formula, symmetry, system, theory, remark, ε(+1/0) − E_v [eV], E_c − ε(+1/0) [eV]
Zr₂WO₄(PO₄)₂, #60, "F replacing O (F_O), Wyckoff position 8d at (0.03, 0.17, 0.42)", r2SCAN with HSE06 band edges, further charges may be stable, 3.88, 1.39